Calculated properties

formula  symmetry  system  method  remark  result
Ba$_2$MgSeO$_6$  Fm$\bar{3}$m  (210) facet, terminated by a half layer of Ba$_2$O$_2$ over O  r2SCAN  -  height of occupied surface states above the valence-band maximum (VBM) 0.73 eV; direction-averaged surface stress (tensile positive) -0.5 N/m
Sc$_2$Mg$_8$Ag  P4/mmm  -  r2SCAN  -  resistivity–mean free path product along the worst axis 20.8 ×10⁻¹⁶ Ω m²
Ga$_3$O$_3$(AsO$_4$)  R3m  -  Boltzmann equation in r²SCAN  -  relative coherence contribution to the lattice thermal conductivity at 300 K (BTE, r2SCAN) 8.41 %; anisotropy factor κ$_{lat}$(max)/κ$_{lat}$(min) at T = 300 K from the BTE with the r2SCAN meta-GGA 1.05; lattice thermal conductivity along the least conductive direction at 300 K (BTE, r2SCAN) 4.91 W/(m·K); r2SCAN Boltzmann-equation mean phonon linewidth relative to frequency at 300 K 3.38 %; average lattice thermal conductivity at 300 K from the Boltzmann transport equation with r2SCAN 4.99 W/(m·K)
h-BN  P63/mmc  at 300 K  r²SCAN+rVV10  -  heat-carrier mean free path (median) 74 nm; median group velocity v$_g$ of the heat carriers 11 km s⁻¹; median phonon scattering time for heat-carrying modes 6.6 ps
holmium oxysulfide (Ho$_2$O$_2$S)  P$\bar{3}$m1  -  HSE06  4f levels left out  calculated energy gap 4.12 eV
Eu$_4$OBr$_6$  P6$_3$mc  -  r²SCAN+rVV10  -  bulk-to-shear modulus ratio 2.42; longitudinal wave speed c$_L$ 3.13 km s⁻¹; transverse sound velocity 1.61 km s⁻¹; average sound velocity 1.81 km s⁻¹; characteristic Debye temperature Θ 178 K; minimum lattice thermal conductivity 0.39 W/(m·K)
Ti$_8$Cu$_3$Zn  P4/mmm  -  r2SCAN  -  Bader partial charge averaged over Cu sites -1.21 e; Bader partial charge averaged over Zn sites -1.10 e
Ca$_2$NiAlO$_5$  Ima2  -  r2SCAN  -  elastic shear modulus 67 GPa; Young's modulus (Y) 175 GPa
NiCu$_2$Al$_6$  Immm  -  r2SCAN  metallic, and in good metals electrons carry most of the heat  bulk-to-shear modulus ratio 1.85; longitudinal wave speed c$_L$ 6.79 km s⁻¹; transverse sound velocity 3.80 km s⁻¹; average sound velocity 4.23 km s⁻¹; characteristic Debye temperature Θ 506 K; minimum lattice thermal conductivity 1.3 W/(m·K)
Sr$_3$Si$_5$  P$\bar{6}$2m  -  r2SCAN  -  elastic shear modulus 37.6 GPa; Young's modulus (Y) 89.9 GPa; lateral contraction ratio ν 0.20; density 3.29 g/cm3; hydrostatic bulk modulus 49.2 GPa; A$_U$ 0.05
HgZnTe$_2$  Pmn2$_1$  p-type carriers  HSE06 + SOC  -  Seebeck coefficient (1e+18 cm⁻³ doping, 900 K) 467 μV K⁻¹; Seebeck coefficient (1e+19 cm⁻³ doping, 900 K) 390 μV K⁻¹; Seebeck coefficient (1e+20 cm⁻³ doping, 900 K) 209 μV K⁻¹; Seebeck coefficient (1e+21 cm⁻³ doping, 900 K) 72 μV K⁻¹
tetragonal Mo$_5$Ge$_3$(100)/tetragonal Zr$_3$GeO$_8$(001)  -  -  r²SCAN+rVV10 with HSE06 band edges  this method failed a lab check: a barrier's change between two metals on one substrate  Schottky barrier to the conduction band 1.28 eV; Schottky barrier to the valence band 4.44 eV
Li$_2$BaMnV$_2$O$_8$  P$\bar{3}$  at 600 K  r²SCAN+U  -  lattice contribution to the thermal conductivity along a within one grain of size 100 nm 1.6 W/(m·K); grain-interior phonon thermal conductivity parallel to b at 100 nm grain size 1.6 W/(m·K); lattice thermal conductivity along the c axis within a single 100 nm grain 1.4 W/(m·K)
Sr5Bi2O2  P4/mmm  -  HSE06  -  electronic contribution to the dielectric constant 7.30; RI 2.70; birefringence magnitude 0.221; sub-bandgap reflectance 0.211; electronic polarisability 41.5 Å³ per formula unit
IrPSe  Pca21  193Ir Mössbauer spectrum  r2SCAN  -  isomer shift (IS) at the Ir site relative to Ir metal -0.04 mm/s
NaGeO(PO$_4$)  C2/c  -  r²SCAN shifted to the HSE06 gap  -  photon energy at which the direct absorption coefficient reaches 1 μm⁻¹ 6.09 eV; calculated energy difference ΔE (absorption onset minus band gap) 0.43 eV; photon energy at which the direct absorption coefficient reaches 10 μm⁻¹ 6.94 eV; α at 589 nm (direct transitions only) 0.00 per μm; ideal solar cell efficiency η (thickness L = 0.5 μm, direct absorption) 0.0 %